DFT results

With DFT (r2SCAN), we obtain for CaZnGa4 (space group Cmcm) a density of states at the Fermi level of 0.30 per eV per atom.